Computed values

VMo (Pmmn), (010) surface, 13.0 Å film by HSE06 -> calculated E_g 0.00 eV
ScInB2O6 (R-3, #148) by r²SCAN -> average phonon frequency of the Sc atoms 276 1/cm, average phonon frequency of the In atoms 169 1/cm, average phonon frequency of the B atoms 897 1/cm, average phonon frequency of the O atoms 511 1/cm
RbCuAlF6 (P312) by r²SCAN -> magnetization M 0.11 Bohr magnetons per atom
AuSiP (R3m, #160) by r²SCAN+SOC -> SOC-induced valence-band spin splitting 15 meV, linear spin-splitting coefficient for holes 0.22 eV Å, magnitude of the conduction-band spin splitting 88 meV
ZnMoNb2 (P4/mmm, #123), -1.5% strain applied along the [110] axis by PBEsol -> lowest optical phonon frequency at Γ (imaginary shown as negative) 135.6 1/cm
Sn2Ni21B6 (Fm-3m, #225) by r²SCAN -> volume magnetization μ_0M 0.059 T, spin polarization ratio at the Fermi level -15 %
RuCu2AgF8 (P-1, #2) by r²SCAN -> N_V (300 K) 1.3e+20 per cm³, energy separation to the next valence band of the same spin 0.12 eV, magnitude of the VBM offset between spin channels 0.27 eV
Ga3Ca3Ge3O14 (10-10) (P321, #150), top layer O, then Ca by r²SCAN -> γ_surf 0.88 J m⁻²